Simulation summary

Crystal & Symmetry & Functional & Optical reflectivity R at 450 nm [%] & Optical reflectivity R at 550 nm [%] & Optical reflectivity R at 633 nm [%] & Optical reflectivity R at 650 nm [%] \\
\hline
Mg4NiPt3 & I4/mmm & r2SCAN meta-GGA & 62 & 66 & 68 & 68 \\
AlTi4N3 & P63/mmc & r2SCAN meta-GGA & 53 & 65 & 66 & 65 \\